* tetragonal BeCdSn₂As₄ (I4̄2m, no. 121), temperature: 300, mass of: Cd, mass: 200.6: Boltzmann equation in r2SCAN+rVV10, with Cd's mass set to 200.6 wave-like tunneling fraction of the lattice thermal conductivity at 300 K from the Boltzmann transport equation in r2SCAN with the mass of one element altered 0.54 %, four-phonon contribution to the total scattering rate of heat-carrying phonons at 300 K with one element's mass modified (BTE, r2SCAN) 11.2 %, κ-weighted median phonon MFP at 300 K with mass substitution on one element (Boltzmann transport, r2SCAN meta-GGA) 192.2 nm, lattice thermal conductivity along the a axis at 300 K from the Boltzmann transport equation in r2SCAN with the atomic mass of one element changed 11.53 W/(m K), b-axis lattice thermal conductivity at 300 K (BTE, r2SCAN) with the atomic mass of one element changed 11.53 W/(m K), phonon thermal conductivity in the c direction at 300 K from the BTE with r2SCAN force constants and one element assigned a different mass 8.66 W/(m K)
* defect chalcopyrite HgIn₂Te₄, temperature: 300, mass of: Hg, mass: 65.4: Boltzmann equation in r2SCAN+rVV10, with Hg's mass set to 65.4 wave-like tunneling fraction of the lattice thermal conductivity at 300 K from the Boltzmann transport equation in r2SCAN with the mass of one element altered 2.80 %, four-phonon contribution to the total scattering rate of heat-carrying phonons at 300 K with one element's mass modified (BTE, r2SCAN) 15.7 %, κ-weighted median phonon MFP at 300 K with mass substitution on one element (Boltzmann transport, r2SCAN meta-GGA) 46.3 nm, lattice thermal conductivity along the a axis at 300 K from the Boltzmann transport equation in r2SCAN with the atomic mass of one element changed 2.06 W/(m K), b-axis lattice thermal conductivity at 300 K (BTE, r2SCAN) with the atomic mass of one element changed 2.06 W/(m K), phonon thermal conductivity in the c direction at 300 K from the BTE with r2SCAN force constants and one element assigned a different mass 2.12 W/(m K)